Simulation summary

| Compound | Space group | Functional | Volume of the unit cell [Å³] | Number of formula units Z |
|---|---|---|---|---|
| Cu2ZnSnSe4 | I-42m, #121 | DFT (r2SCAN) | 369.8 | 2 |